Computed values

Q: What does r²SCAN give for Sr₂InReN₄ [No. 2]?
A: The bulk-to-shear modulus ratio is 1.92, the longitudinal wave velocity is 4.13 km/s, the transverse wave speed cT is 2.29 km/s, the vm is 2.55 km/s, the Debye temperature TD is 288 K and the minimum lattice thermal conductivity κ_min is 0.70 W/mK.

Task: estimate the r²SCAN+rVV10 result for LiSO₃F [No. 12].
Answer: bulk-to-shear modulus ratio 1.88, longitudinal wave velocity 3.69 km/s, transverse wave speed cT 2.06 km/s, vm 2.29 km/s, Debye temperature TD 297 K and minimum lattice thermal conductivity κ_min 0.82 W/mK

Q: What does r²SCAN give for Sr₂Zn₃InAl₄ [No. 115] (remark: metallic, and in good metals electrons carry most of the heat)?
A: The bulk-to-shear modulus ratio is 1.46, the longitudinal wave velocity is 4.92 km/s, the transverse wave speed cT is 2.94 km/s, the vm is 3.26 km/s, the Debye temperature TD is 348 K and the minimum lattice thermal conductivity κ_min is 0.78 W/mK.

Task: estimate the r²SCAN+U result for Ba₂FeO₃F [No. 129].
Answer: bulk-to-shear modulus ratio 2.18, longitudinal wave velocity 5.04 km/s, transverse wave speed cT 2.69 km/s, vm 3.01 km/s, Debye temperature TD 356 K and minimum lattice thermal conductivity κ_min 0.92 W/mK

Q: What does r²SCAN+rVV10 give for Ba₇Sb₄O [No. 12]?
A: The bulk-to-shear modulus ratio is 2.09, the longitudinal wave velocity is 2.93 km/s, the transverse wave speed cT is 1.59 km/s, the vm is 1.77 km/s, the Debye temperature TD is 152 K and the minimum lattice thermal conductivity κ_min is 0.28 W/mK.

Task: estimate the r²SCAN result for Ca5YS6 [C2/m] (remark: metallic, and in good metals electrons carry most of the heat).
Answer: bulk-to-shear modulus ratio 1.43, longitudinal wave velocity 6.62 km/s, transverse wave speed cT 3.98 km/s, vm 4.41 km/s, Debye temperature TD 464 K and minimum lattice thermal conductivity κ_min 1.0 W/mK

Task: estimate the r²SCAN result for Rh₈Al [No. 139] (remark: metallic, and in good metals electrons carry most of the heat).
Answer: bulk-to-shear modulus ratio 2.10, longitudinal wave velocity 6.09 km/s, transverse wave speed cT 3.29 km/s, vm 3.67 km/s, Debye temperature TD 456 K and minimum lattice thermal conductivity κ_min 1.2 W/mK

Task: estimate the r²SCAN result for RhAsP [No. 4].
Answer: bulk-to-shear modulus ratio 1.57, longitudinal wave velocity 6.51 km/s, transverse wave speed cT 3.82 km/s, vm 4.24 km/s, Debye temperature TD 498 K and minimum lattice thermal conductivity κ_min 1.2 W/mK

Task: estimate the r²SCAN result for Sr3Ni4Cu2P6 [Immm] (remark: metallic, and in good metals electrons carry most of the heat).
Answer: bulk-to-shear modulus ratio 1.76, longitudinal wave velocity 5.25 km/s, transverse wave speed cT 2.99 km/s, vm 3.32 km/s, Debye temperature TD 388 K and minimum lattice thermal conductivity κ_min 0.96 W/mK

Q: What does r²SCAN give for Bi₂ZnPtO₆ [No. 14]?
A: The bulk-to-shear modulus ratio is 2.34, the longitudinal wave velocity is 4.13 km/s, the transverse wave speed cT is 2.16 km/s, the vm is 2.41 km/s, the Debye temperature TD is 308 K and the minimum lattice thermal conductivity κ_min is 0.86 W/mK.

Q: What does r²SCAN give for PdInF₆ [No. 2]?
A: The bulk-to-shear modulus ratio is 1.47, the longitudinal wave velocity is 3.53 km/s, the transverse wave speed cT is 2.11 km/s, the vm is 2.34 km/s, the Debye temperature TD is 292 K and the minimum lattice thermal conductivity κ_min is 0.76 W/mK.

Q: What does r²SCAN+rVV10 give for Bi2In3S7 [Cmc21] (remark: metallic, and in good metals electrons carry most of the heat)?
A: The bulk-to-shear modulus ratio is 3.76, the longitudinal wave velocity is 3.83 km/s, the transverse wave speed cT is 1.70 km/s, the vm is 1.91 km/s, the Debye temperature TD is 196 K and the minimum lattice thermal conductivity κ_min is 0.48 W/mK.

Q: What does r²SCAN+rVV10 give for Cd₂Sn₂Sb₃P [No. 5]?
A: The bulk-to-shear modulus ratio is 2.23, the longitudinal wave velocity is 3.75 km/s, the transverse wave speed cT is 1.98 km/s, the vm is 2.22 km/s, the Debye temperature TD is 208 K and the minimum lattice thermal conductivity κ_min is 0.43 W/mK.

Task: estimate the r²SCAN result for YNiRu₂C [No. 123] (remark: metallic, and in good metals electrons carry most of the heat).
Answer: bulk-to-shear modulus ratio 2.09, longitudinal wave velocity 6.21 km/s, transverse wave speed cT 3.36 km/s, vm 3.75 km/s, Debye temperature TD 468 K and minimum lattice thermal conductivity κ_min 1.3 W/mK

Task: estimate the r²SCAN result for Mg3Pd2CuIn3 [P-62m] (remark: metallic, and in good metals electrons carry most of the heat).
Answer: bulk-to-shear modulus ratio 2.39, longitudinal wave velocity 4.30 km/s, transverse wave speed cT 2.23 km/s, vm 2.49 km/s, Debye temperature TD 282 K and minimum lattice thermal conductivity κ_min 0.70 W/mK

Q: What does r²SCAN give for NaGdTiO₄ [No. 129]?
A: The bulk-to-shear modulus ratio is 2.21, the longitudinal wave velocity is 6.03 km/s, the transverse wave speed cT is 3.21 km/s, the vm is 3.58 km/s, the Debye temperature TD is 459 K and the minimum lattice thermal conductivity κ_min is 1.3 W/mK.

Q: What does r²SCAN give for TaNbS [P4/nmm] (remark: metallic, and in good metals electrons carry most of the heat)?
A: The bulk-to-shear modulus ratio is 1.42, the longitudinal wave velocity is 4.14 km/s, the transverse wave speed cT is 2.50 km/s, the vm is 2.76 km/s, the Debye temperature TD is 318 K and the minimum lattice thermal conductivity κ_min is 0.76 W/mK.

Task: estimate the r²SCAN result for Ni₃Pt [No. 62] (remark: metallic, and in good metals electrons carry most of the heat).
Answer: bulk-to-shear modulus ratio 2.36, longitudinal wave velocity 5.07 km/s, transverse wave speed cT 2.64 km/s, vm 2.95 km/s, Debye temperature TD 384 K and minimum lattice thermal conductivity κ_min 1.1 W/mK

Q: What does r²SCAN give for Ir₃Sn₇ [No. 229] (remark: metallic, and in good metals electrons carry most of the heat)?
A: The bulk-to-shear modulus ratio is 1.74, the longitudinal wave velocity is 4.52 km/s, the transverse wave speed cT is 2.58 km/s, the vm is 2.86 km/s, the Debye temperature TD is 309 K and the minimum lattice thermal conductivity κ_min is 0.71 W/mK.

Task: estimate the r²SCAN+rVV10 result for Ta₂NiS₆ [No. 12].
Answer: bulk-to-shear modulus ratio 1.79, longitudinal wave velocity 3.75 km/s, transverse wave speed cT 2.12 km/s, vm 2.36 km/s, Debye temperature TD 263 K and minimum lattice thermal conductivity κ_min 0.62 W/mK

Q: What does r²SCAN give for YbFe₂Al₁₀ [No. 63] (remark: metallic, and in good metals electrons carry most of the heat)?
A: The bulk-to-shear modulus ratio is 1.32, the longitudinal wave velocity is 6.55 km/s, the transverse wave speed cT is 4.03 km/s, the vm is 4.44 km/s, the Debye temperature TD is 533 K and the minimum lattice thermal conductivity κ_min is 1.3 W/mK.

Q: What does r²SCAN give for La₂YNi₉ [No. 166] (remark: metallic, and in good metals electrons carry most of the heat)?
A: The bulk-to-shear modulus ratio is 2.79, the longitudinal wave velocity is 4.75 km/s, the transverse wave speed cT is 2.34 km/s, the vm is 2.63 km/s, the Debye temperature TD is 319 K and the minimum lattice thermal conductivity κ_min is 0.87 W/mK.

Q: What does r²SCAN give for Nb2RhIr3 [Cmmm] (remark: metallic, and in good metals electrons carry most of the heat)?
A: The bulk-to-shear modulus ratio is 2.18, the longitudinal wave velocity is 5.51 km/s, the transverse wave speed cT is 2.94 km/s, the vm is 3.28 km/s, the Debye temperature TD is 395 K and the minimum lattice thermal conductivity κ_min is 1.0 W/mK.

Q: What does r²SCAN give for LaY₂Mg₉ [No. 166] (remark: metallic, and in good metals electrons carry most of the heat)?
A: The bulk-to-shear modulus ratio is 1.64, the longitudinal wave velocity is 5.19 km/s, the transverse wave speed cT is 3.01 km/s, the vm is 3.34 km/s, the Debye temperature TD is 335 K and the minimum lattice thermal conductivity κ_min is 0.71 W/mK.